Computed values

We ran r²SCAN+rVV10 on C17H16O (space group P21) and found that its ΔE_f is 0.00 eV atom⁻¹. We ran r2SCAN on intermetallic MnCo3Ga4 (space group P4/mmm) and found that its ΔE_f is -0.17 eV atom⁻¹. When strontium lithium selenide (SrLi2Se2) (space group C2/c) is calculated with r2SCAN (remark: doubtful: it includes the strain energy of another functional's geometry), the ΔE_f is -1.70 eV atom⁻¹. We ran AM05 on CsKRb2Mg4Bi4 (space group I4mm) and found that its ΔE_f is -0.45 eV atom⁻¹. When uranium tin nitride (U2SnN2) (space group I4/mmm) is calculated with r2SCAN, the ΔE_f is -1.31 eV atom⁻¹. When intermetallic PdCu3Au4 (space group P4/mmm) is calculated with r2SCAN, the ΔE_f is -0.08 eV atom⁻¹. When La2PtO4 (space group Cmce) is calculated with r2SCAN, the ΔE_f is -2.81 eV atom⁻¹. When thallium barium rhenium oxide (TlBa2ReO6) (space group P21/c) is calculated with r2SCAN, the ΔE_f is -2.27 eV atom⁻¹. When rubidium sodium neptunium oxide (RbNa2Np2O7) (space group P-1) is calculated with r²SCAN+U, the ΔE_f is -2.71 eV atom⁻¹. When Ag2Ge2RuS5 (space group P21/c) is calculated with r²SCAN+rVV10, the ΔE_f is -0.28 eV atom⁻¹. We ran r2SCAN on ytterbium arsenide (YbAs) (space group Fm-3m) and found that its ΔE_f is -1.40 eV atom⁻¹. In the lab, it shows a formation enthalpy of -61.8 kcal/mol (NaCl structure). We ran r2SCAN on Ti4Ta7Mn (space group P4/mmm) and found that its ΔE_f is 0.06 eV atom⁻¹. We ran r2SCAN on BaCa4 (space group Immm) and found that its ΔE_f is 0.02 eV atom⁻¹. We ran LAK on Sn3Si7 (space group Cm) (remark: doubtful: it includes the strain energy of another functional's geometry) and found that its ΔE_f is 0.16 eV atom⁻¹. We ran PBE+D3 on lithium strontium aluminum nitride (LiSrAl3N4) (space group P-1) and found that its ΔE_f is -1.26 eV atom⁻¹. When Rb2MoO3(SeO3) (space group Pnma) is calculated with r2SCAN, the ΔE_f is -1.85 eV atom⁻¹. We ran PBEsol on tantalum sulfide (Ta6S) (space group P-1) and found that its ΔE_f is -0.32 eV atom⁻¹. When gadolinium nickel boride (GdNi12B6) (space group R-3m) is calculated with r2SCAN, the ΔE_f is -0.39 eV atom⁻¹. When potassium sodium magnesium fluoride (K4NaMg3F12) (space group Im-3m) is calculated with r2SCAN, the ΔE_f is -3.25 eV atom⁻¹. We ran SCAN on NbFe4 (space group I4/mmm) (remark: doubtful: it includes the strain energy of another functional's geometry) and found that its ΔE_f is -0.01 eV atom⁻¹. We ran PBEsol on intermetallic RbKCdSn (space group Amm2) and found that its ΔE_f is -0.20 eV atom⁻¹. We ran r2SCAN on Ti5Si3N (space group P63/mcm) and found that its ΔE_f is -1.10 eV atom⁻¹. We ran r2SCAN on copper germanide (Cu3Ge) (space group Pm-3m) and found that its ΔE_f is 0.03 eV atom⁻¹. When CoC6N6H3 (space group P-31m) is calculated with r²SCAN+rVV10, the ΔE_f is 0.29 eV atom⁻¹.